First-principles data

crystal & case & functional & Seebeck coefficient at 900 K (doping 1e+18 per cm³) [μV/K] & Seebeck coefficient at 900 K (doping 1e+19 per cm³) [μV/K] & Seebeck coefficient at 900 K (doping 1e+20 per cm³) [μV/K] \\
\hline
cubic perovskite KZnF$_3$ & electron transport & r2SCAN+SOC & -537 & -340 & -157 \\